DFT results

orthorhombic Ti3Mn4P4 [Immm, #71] | r2SCAN | modulus of rigidity: 94.1 GPa | Young's modulus: 227 GPa | ν: 0.20 | ρ_calc: 5.62 g/cc | bulk modulus (K): 127 GPa | universal anisotropy index A^U: 0.11
tetragonal RuNi2Cu [P4/mmm, #123] | PBEsol | calculated VBM–CBM gap: 0.00 eV
monoclinic C14H15NO3 [P21, #4] | r2SCAN+rVV10 | elastic constant C44: 5.1 GPa | elastic constant C55: 6.4 GPa | elastic constant C66: 3.8 GPa | elastic constant C15: -3.7 GPa | elastic constant C25: 0.2 GPa | elastic constant C35: -2.1 GPa
rhombohedral PdRuF6 [R-3, #148], biaxially strained by -1% in the (0001) plane | SevenNet-0 (machine-learned potential) | lowest q = 0 optical phonon frequency ν_opt (minus sign if imaginary): 109.8 cm-1
tetragonal Ca2SnBiN [P4/mmm, #123] | r2SCAN | modulus of rigidity: 33.8 GPa | Young's modulus: 85.7 GPa | ν: 0.27 | ρ_calc: 6.08 g/cc | bulk modulus (K): 61.8 GPa | universal anisotropy index A^U: 0.06
hexagonal EuHgPb [P63mc, #186], (10-10) surface, t_film = 12.9 Å | r2SCAN | largest single-site spin moment (m_max): 6.584 μ_B
MgZnHg4S2Se4 [Cm] | r2SCAN | hole effective mass (harmonic mean over directions): 0.155 m_e
alpha-ZnP2O6 | r2SCAN | elastic constant C44: 54.9 GPa | elastic constant C55: 48.8 GPa | elastic constant C66: 34.1 GPa | elastic constant C15: 12.9 GPa | elastic constant C25: 1.0 GPa | elastic constant C35: -30.7 GPa
triclinic CaNi2(P2O7)2 [P1, #1] | r2SCAN+U shifted to the HSE06 gap | refractive index extrapolated to infinite wavelength: 2.29 | optical dielectric constant: 5.25 | index of refraction n for 589 nm light: 1.58 | long-wavelength Δn: 1.127 | birefringence at 589 nm: 0.811 | photon energy at which the direct absorption coefficient reaches 1 μm⁻¹: 1.13 eV
tetragonal Hf2Pd2Al [P4/mbm, #127] | r2SCAN | N(E_F): 0.52 per eV per atom
rhombohedral Rb3In3RuO8 [R-3m, #166] | HSE06 | calculated VBM–CBM gap: 2.04 eV
tetragonal Cs4TlBr5 [I4, #79], biaxially strained by +1% in the (001) plane | r2SCAN | lowest q = 0 optical phonon frequency ν_opt (minus sign if imaginary): 28.63 cm-1 | direction-averaged optical dielectric constant: 2.685 | n_avg (long-wavelength limit, mean over directions): 1.639 | linear birefringence (e-ray index minus o-ray index): 0.003
rhombohedral K2NpIr3O12 [R-3m, #166] | r2SCAN | mean atoms-in-molecules (AIM) charge on K: 0.92 e | mean atoms-in-molecules (AIM) charge on Np: 2.82 e | mean atoms-in-molecules (AIM) charge on Ir: 2.22 e | mean atoms-in-molecules (AIM) charge on O: -0.94 e
Ta5Sb4 [I4/m] | r2SCAN | electron-phonon resistivity at 300 K: 46.0 μΩ·cm
tetragonal VRu3Si2 [P4/mmm, #123] | r2SCAN + SOC | local orbital moment on V for spin quantisation along the c axis: 0.006 μ_B | orbital moment of V for a-axis magnetisation: -0.011 μ_B
orthorhombic Pb4GeSn3 [Cmm2, #35], +3.6% uniaxial deformation along [001], cell otherwise fixed | HSE06 | calculated VBM–CBM gap: 0.00 eV